- Ag-Pt compound Ag₅Pt (Pmmm): HSE12s volume of the conventional unit cell 103.3 Å³, number of formula units Z 1
- cubic boron arsenide (F4̄3m): GGA-PBEsol volume of the conventional unit cell (8 atoms) 110.3 Å³, volume per atom 13.79 Å³
- Sb₂N₂TeSe (P1̄): rVV10 volume of the conventional unit cell 396.6 Å³, number of formula units Z 2, volume per atom 33.05 Å³
- AlBN2 (P3m1): GGA-PBEsol volume of the conventional unit cell (4 atoms) 32.84 Å³
- Pb3SnTe4 (Pmn21): r2SCAN+rVV10 volume of the conventional unit cell (16 atoms) 634.6 Å³
- Cs2Sc6Te9 (P-62m): r2SCAN+rVV10 volume of the conventional unit cell 566.4 Å³, number of formula units Z 1
- tantalum pentoxide (Ta₂O₅) (Pmmn): GGA-PBEsol volume of the conventional unit cell (Z = 2) 193.5 Å³
- potassium neptunium telluride KNp₂Te₆ (Immm): r²SCAN volume of the conventional unit cell (18 atoms) 640.7 Å³, volume per atom 35.59 Å³
- B2 YAu (Pm3̄m): GGA-PBE volume of the conventional unit cell 46.88 Å³, number of formula units Z 1
- In₃Y₃RhCuZn (P6̄2c): MACE-MPA-0 (machine-learned potential) volume of the conventional unit cell (Z = 2) 390.9 Å³, volume per atom 21.72 Å³
- indium aluminum oxide InAlO₃ (C2/m): r²SCAN volume of the conventional unit cell (20 atoms) 235.6 Å³
- Sr-Mg-Ag compound Sr₃MgAg₂ (P4/mmm): HISS volume of the conventional unit cell (Z = 1) 201.3 Å³
- zincblende boron phosphide: GGA-PBE volume of the conventional unit cell (Z = 4) 93.97 Å³, volume per atom 11.75 Å³
- In₂Ga₂BN₅ (R3m): r²SCAN volume of the conventional unit cell (hexagonal axes, 30 atoms) 358.3 Å³
- Co-Pt-Ni compound Co₂PtNi (Cmmm): PET-OMat-S (machine-learned potential) volume of the conventional unit cell (8 atoms) 98.20 Å³, volume per atom 12.27 Å³
- zirconium titanium vanadium nitride Zr₂TiVN₄ (P3m1): vdW-DF3-opt2 volume of the conventional unit cell (8 atoms) 83.92 Å³, volume per atom 10.49 Å³